Simulation summary

crystal, system, functional, remark, result
SiO2/4H-SiC(0001) junction with an interfacial Cu interstitial, areal density 1.74 × 10¹⁴ cm⁻², HSE06 hybrid DFT, energies inside the oxide are probably several eV too high; an idealized interface; this method failed its lab check, "E(interstitial, bulk 4H-SiC) − E(main interface site) 3.27 eV; E(interstitial at interface) − E(main interface site) 0.00 eV; energy of an interstitial in bulk SiO2 relative to the main interface site 0.04 eV"
Cu as an interstitial at the interface of In0.25Ga0.75N on GaN(0001), 2.85×10¹⁴ per cm², r2SCAN meta-GGA, -, energy of an interstitial in bulk GaN relative to the main interface site 0.47 eV; E(interstitial at interface) − E(main interface site) 0.00 eV; energy of an interstitial in bulk In0.25Ga0.75N relative to the main interface site -0.03 eV